DFT results

With GIPAW in r²SCAN-L, on the structure from r²SCAN, we obtain for orthorhombic magnesium germanium nitride a ²⁵Mg chemical shift of 62.4 ppm.